Computed values

We ran DFT-r2SCAN on Mn2Pd7Sn3 (I4/mmm) and found that its bulk modulus B_0 is 148 GPa.
We ran DFT-HSE06 on a substitutional C atom paired with a substitutional N atom in Si and found that its binding energy for E_F at the VBM (energy released on pairing) is 0.09 eV, its binding energy for E_F at midgap (energy released on pairing) is 0.56 eV, its binding energy for E_F at the CBM (energy released on pairing) is 0.91 eV and its binding energy for neutral pair from neutral constituents (energy released on pairing) is 0.56 eV.
We ran DFT-r2SCAN on SnZrSe₄ (P2/m) and found that its computed VBM–CBM gap is 0.00 eV.
We ran DFT-r2SCAN on GaZn₂Ti₉ (P4/mmm) and found that its mean atomic volume is 16.1 Å3/atom.
We ran DFT-r2SCAN on the (101) surface of Ta2V3C4 (C2/m) and found that its E_surf is 2.09 J/m2.
We ran r²SCAN+rVV10 on Y₄SbTe₃ (I4/mmm) and found that its R(450 nm) is 25 %, its R(550 nm) is 19 %, its R(633 nm) is 14 % and its R(650 nm) is 14 %.
We ran r²SCAN with HSE06 band edges on Ba vacancy in Ba3NF3 (P21/m) (site 2e at 0.22 0.25 0.92) (remark: further charges may be stable) and found that its unpaired electron count at charge -1 is 1 and its unpaired electron count at charge -2 is 0.00.
We ran DFT-r2SCAN on KScSe₂O₈ (C2/m) and found that its shortest Se–O bond length is 1.61 angstrom, its shortest Sc–O bond length is 2.06 angstrom and its shortest K–O bond length is 2.85 angstrom.
We ran DFT-r2SCAN on K2CdNpO6 (Fm-3m) and found that its computed band gap with SOC is 0.00 eV.
When SmZnAsO (P4/nmm) is calculated with DFT-r2SCAN, the m* of holes parallel to the (001) plane is 0.30 mₑ and the hole effective mass along the c axis is 1.9 mₑ.
When the (112̄0) BaO surface (P6₃/mmc) (terminated by BaO over BaO) is calculated with r²SCAN+rVV10, the vertical relaxation of surface barium (negative towards the centre of the slab) is -0.01 angstrom and the vertical relaxation of surface oxygen (negative towards the centre of the slab) is -0.24 angstrom.
We ran DFT-HSE06 on RuLaCa₂O₆ (P1̄) (remark: not the ground state) and found that its mean atomic volume is 13.8 Å3/atom.
We ran DFT-r2SCAN on Mg₂YBa (P4/mmm) and found that its m(Y) is 0.14 μ_B.
We ran TASK on a neutral Ti vacancy in WNbTiN₃ (P6̄) (36-atom cell) (remark: doubtful: the average over energy may be far from the value at the Fermi level itself, and can even change the other way) and found that its D(E) averaged from about 0.4 eV below to about 0.4 eV above E_F is 0.131 states/eV per atom.
We ran DFT-r2SCAN on InRu₂Sc (P4/mmm) and found that its V_zz(Sc) is 0.19 ×10²¹ V/m², its asymmetry parameter η of the Sc EFG tensor is 0.00, its Sc NQCC (absolute value) is 0.992 MHz, its Sc NQR frequency ν_NQR (highest line) is 0.213 MHz, its V_zz(Ru) is -2.68 ×10²¹ V/m² and its asymmetry parameter η of the Ru EFG tensor is 0.27.
When NpU₂Rb₃Se₆ (C2/m) is calculated with DFT-HSE06, the computed VBM–CBM gap is 1.18 eV.
When CdBa₂SbP (Cmc2₁) is calculated with DFT-HSE06, the computed VBM–CBM gap is 0.85 eV.
When MnBa₂F₆ (P3̄m1) is calculated with r²SCAN+U, the average spin moment m_s per Mn site including the moments it induces is 5 μ_B.
When HgAg₂SiSe₂Te₂ (Pm) (-3.6% uniaxial strain along [001], other dimensions held) is calculated with DFT-r2SCAN, the average nearest-neighbor distance ⟨d_NN⟩ is 2.475 angstrom, the d_min(Si–first shell) is 2.264 angstrom and the d_max from Si to its first coordination shell is 2.538 angstrom.
When electron carriers in Ga₅PdLa₃O₁₄ (P321) is calculated with r²SCAN with spin–orbit coupling (remark: The electrons are so heavy that they may hop rather than move in bands, which the calculation assumes), the maximum S²σ/τ at room temperature is 9.6 ×10¹⁰ W/(m K² s), the maximum S²σ/τ at 600 K is 11 ×10¹⁰ W/(m K² s) and the maximum S²σ/τ at 900 K is 11 ×10¹⁰ W/(m K² s).
We ran PET-MAD-S 1.6+D3(BJ) (machine-learned potential) on Pb4H6Cl10Si4 (P-1) (at 1.5 GPa) and found that its mean atomic volume is 22.0 Å3/atom.
We ran PET-OMat-S (machine-learned potential) on Mg3TaNb2N6 (C2/m) and found that its mean atomic volume is 10.7 Å3/atom.
We ran DFT-r2SCAN on Rh₂Fe (Cmmm) and found that its g(E_F) is 0.92 per eV per atom.
We ran r²SCAN+U on V3O5 (P-1) (remark: without LO-TO splitting) and found that its highest optical phonon frequency at Γ is 713 cm-1.
We ran HSE06 with spin–orbit coupling on mobile holes (h⁺) in BeZnS₂ (Pmc2₁) and found that its (S²σ/τ)_max at room temperature subject to abs(S) ≥ 100 μV/K is 4.6 ×10¹⁰ W/(m K² s) and its (S²σ/τ)_max at T = 600 K subject to abs(S) ≥ 100 μV/K is 21 ×10¹⁰ W/(m K² s).
We ran BLYP on Al₂ZnTa (P4/mmm) and found that its bulk modulus B_0 is 112 GPa.
We ran DFT-r2SCAN on Co₂Tb₃Ge₃ (Cmcm) and found that its Tb 5d partial density of states at the Fermi level per eV per Tb atom is 0.30, its Co 3d partial density of states at the Fermi level per eV per Co atom is 0.52, its Ge 4s partial density of states at the Fermi level per eV per Ge atom is 0.011 and its Ge 4p partial density of states at the Fermi level per eV per Ge atom is 0.16.
When Cd₂Ge₂AsP₃ (C2) (-2% uniaxial strain along [100]) is calculated with DFT-PBEsol, the frequency of the lowest Γ-point optical mode (negative values denote imaginary frequencies) is 52.17 cm-1.
We ran DFT-r2SCAN on TiNbP₃O₁₂ (R3c) and found that its ΔE(VB1–VB2) is 0.02 eV.
We ran DFT-r2SCAN on Ga₂PdRh₃ (P3̄m1) and found that its heat of formation is -0.49 eV/atom.
When Ca2Pt4Al3Ge (P-4m2) is calculated with DFT-r2SCAN, the R(450 nm) is 56 %, the R(550 nm) is 64 %, the R(633 nm) is 61 % and the R(650 nm) is 62 %.
We ran DFT-HSE06 on a Ca vacancy in grossular (Al₂Ca₃Si₃O₁₂) (remark: further charges may be stable) and found that its trap level E_t − E_v (-/2-) is 1.62 eV and its trap depth E_c − E_t (-/2-) is 5.44 eV.